Simulation summary

Crystal & Space group & Method & 450 nm reflectance [%] & 550 nm reflectance [%] & 633 nm reflectance [%] & 650 nm reflectance [%] \\
\hline
In₃Y₂Ge & Pmm2 & r²SCAN & 56 & 58 & 59 & 59 \\
PtRu₂Ta & P4/mmm & r²SCAN & 63 & 61 & 58 & 57 \\
ZrHf₅N₄ & C2/m & r²SCAN & 51 & 54 & 55 & 55 \\
Zn₇Au₃Ag₂ & P2/m & r²SCAN & 70 & 71 & 71 & 71 \\